DFT results

- orthorhombic Cs2TeSe4 [Cmcm, #63]: r²SCAN+rVV10 cell volume 977.8 Å³, number of atoms in the cell 28
- tetragonal AlYPd2 [P4/mmm, #123]: DFT (LDA) unit cell volume (Z = 1) 66.65 Å³, volume per atom 16.66 Å³
- CsGa6 [Pm-3m]: DFT (LDA) unit-cell volume 210.8 Å³, number of formula units Z 1
- Cs2CdMnF6 [Fm-3m]: DFT-r2SCAN cell volume (Z = 4) 678.8 Å³
- orthorhombic Mg2SnTe3 [Immm, #71]: PET-OMAD-S (machine-learned potential) cell volume V 329.6 Å³, number of atoms in the cell 12
- W6PtAl [Pm-3]: DFT-PBEsol unit cell volume (8 atoms) 122.9 Å³, volume per atom 15.36 Å³
- PaScTc2 [Fm-3m]: DFT-r2SCAN unit-cell volume 293.6 Å³, number of formula units Z 4
- tetragonal Co4Cu3NiP4 [I-42m, #121]: DFT-r2SCAN conventional cell volume 267.5 Å³, number of formula units Z 2
- trigonal CdSiSb2 [P3m1, #156]: DFT (LDA) cell volume 118.6 Å³, number of formula units Z 1, volume per atom 29.64 Å³
- trigonal Sc3TiMnP5 [P3m1, #156]: r²SCAN+rVV10 volume of the unit cell 171.8 Å³, number of atoms in the cell 10
- orthorhombic TaNbC2 [Imm2, #44]: PET-OMAD-S (machine-learned potential) cell volume V 90.55 Å³, number of formula units Z 2
- AuBiIn [F-43m]: DFT (LDA) unit-cell volume 302.8 Å³, number of atoms in the cell 12
- monoclinic Ir2I5Br [Cm, #8]: rev-vdW-DF2 unit-cell volume 527.0 Å³, number of formula units Z 2
- tetragonal Na3Hg2 [P4_2/mnm, #136]: DFT-r2SCAN unit cell volume 549.6 Å³, number of formula units Z 4
- rhombohedral InAl3BAs5 [R3m, #160]: DFT-r2SCAN volume of the unit cell (hexagonal axes) 665.6 Å³, number of formula units Z 3
- HfW [Cmmm]: DFT-PBE conventional cell volume 73.55 Å³, number of atoms in the cell 4